Sc6CoRh2 (Fmmm) by r2SCAN -> resistivity times mean free path along worst axis 25.2 ×10⁻¹⁶ Ω m², spin polarisation of current 67 %
monoclinic Rb2Cd2USe4 (C2/m) by HSE06 -> computed band gap 0.00 eV
HoTaO4 (C2/c), interstitial Ho by r2SCAN with HSE06 band edges (remark: 4f levels left out) -> transition level above valence band (+3/+2) 3.74 eV, transition level below conduction band (+3/+2) 1.97 eV, transition level above valence band (+2/+1) 4.12 eV, transition level below conduction band (+2/+1) 1.60 eV
monoclinic RbTlMnCl4 (P21/m) by r2SCAN+U+rVV10 shifted to the HSE06 gap -> refractive index at 589 nm (along b) 1.80, refractive index at 589 nm (nearly perpendicular to the bc plane) 1.81, refractive index at 589 nm (at 8° from c) 1.84
Li6CaCl8 (Fm-3m) by r2SCAN -> nearest neighbours (Li–Cl) 2.61 Å, nearest neighbours (Ca–Cl) 2.66 Å
monoclinic Zr4HfCrN6 (C2/m) by PBEsol -> longitudinal speed of sound in a polycrystal 6.199 km/s, transverse speed of sound in a polycrystal 3.519 km/s, elastic Debye temperature 501.6 K
orthorhombic BaMn3S4 (Pma2) by r2SCAN -> formation energy -1.41 eV per atom
triclinic C28H20Cl6N4 (P-1) by r2SCAN+rVV10 shifted to the HSE06 gap -> refractive index at 589 nm (at 42° from c) 1.68, refractive index at 589 nm (at 36° from b) 1.93, refractive index at 589 nm (at 26° from a) 3.43
tetragonal Al2BiSb (I-42d), antimony-site vacancy (V_Sb) by r2SCAN+rVV10 with HSE06 band edges -> zero phonon line (hole capture at charge 0) 0.64 eV, relaxation energy (hole capture at charge 0) 0.40 eV, mean phonon energy (hole capture at charge 0) 8 meV, lower bound on the Huang Rhys factor (hole capture at charge 0) 49.5, classical barrier to nonradiative capture (hole capture at charge 0) 0.04 eV
orthorhombic Bi2MoO6 (110) (Aea2) by r2SCAN -> surface ionization energy 6.30 eV
orthorhombic Hg2CdSe3 (Imm2) by HSE06 -> computed band gap 0.33 eV
triclinic BaCuCr2O8 (P-1) by r2SCAN -> gap slope with pressure -65.1 meV/GPa, computed gap slope with log volume 3.09 eV, computed least direct gap slope with log volume 2.88 eV, log moment slope with log volume -0.03, hydrostatic bulk modulus 47.4 GPa